Computed values

Ti2MnFeIr2Al2 [P-4m2]
functional: r2SCAN meta-GGA
Ti 3d partial density of states at the Fermi level per eV per Ti atom: 0.48
Mn 3d partial density of states at the Fermi level per eV per Mn atom: 0.83
Fe 3d partial density of states at the Fermi level per eV per Fe atom: 0.85
Ir 5d partial density of states at the Fermi level per eV per Ir atom: 0.28
Al 3p partial density of states at the Fermi level per eV per Al atom: 0.18